Simulation summary

At the PBEsol level, InSnTe2 (space group R-3m) shows an electron-phonon-coupling-weighted log-average phonon energy of 8.3 meV, a clean-limit London penetration depth of 54 nm, a ξ$_{clean}$ of 169 nm, a spread of SC gap Δ(k) over the FS of 14 % and a λ × mean-squared phonon energy of 73 meV².

According to PBEsol, Pt$_2$ScSi (space group Pnma) has an electron-phonon-coupling-weighted log-average phonon energy of 14.0 meV and a λ × mean-squared phonon energy of 130 meV².